HSEsol gives orthorhombic CsBaPS4 [Pnma] a unit-cell volume (28 atoms) of 786.5 Å³.